formula & symmetry & method & result \\
\hline
AgInSe$_{2}$ & Pmn2$_{1}$ & r²SCAN & volume of the unit cell 227.2 Å³; number of formula units Z 2 \\
SeSn$_{2}$ & P6$_{3}$/mmc & r²SCAN+SOC & volume of the unit cell (6 atoms) 159.4 Å³ \\